According to r2SCAN, NaRu2P2 (I4/mmm) has a NN Ru–P separation of 2.31 Å and a NN Na–P separation of 3.11 Å.
According to HISS+SOC, LaYCu2 (P4/mmm) has an electronic DOS in a window of about ±0.2 eV centered on the Fermi energy of 0.553 states/eV per atom.
At the r2SCAN level, RbPdF3 (Pm-3m) shows an electron DOS effective mass of 4.0 m_e, a N_C (300 K) of 2e+20 cm^-3, a ΔE to next CB (same spin) of 0.73 eV, a hole effective mass of 0.95 m_e, a density of states effective mass of holes of 9.5 m_e and a hole effective density of states (Nv) at 300 K of 7.4e+20 cm^-3.
At the r2SCAN level, Si at infinite dilution in Mn2Co2Al7 (C2/m) (remark: it replaces Al; with a chemical potential of -0.24 eV for the replaced atom) shows an impurity solution energy relative to its pure element of -0.21 eV.